DFT results

Cu2TlInSe4 in P222_1, #17, superlattice with 2/2 periodicity
functional: r2SCAN meta-GGA
average nearest-neighbor distance around Tl (CN = 4): 2.713 Å